At the r2SCAN level, AgZn4Al2 (R-3m) shows a reflectivity for light of wavelength 450 nm of 90 %, a reflectivity for light of wavelength 550 nm of 89 %, a reflectivity for light of wavelength 633 nm of 89 % and a reflectivity for light of wavelength 650 nm of 88 %.